Computed values

Calculations on a (1 0 0)-oriented surface of Ir$_3$Co (Imm2, no. 44) (6.7 Å slab) with DFT-HSE06 yield an electronic density of states near the Fermi level (within about 0.2 eV) of 0.451 states/eV per atom, a spin polarization ratio near the Fermi energy of -13.25 % and a maximum spin magnetic moment on a single atom of 2.478 μ_B. Calculations on LaNiRhGe$_2$ (P4/nmm, no. 129) with DFT-r2SCAN yield a bulk modulus B of 131 GPa.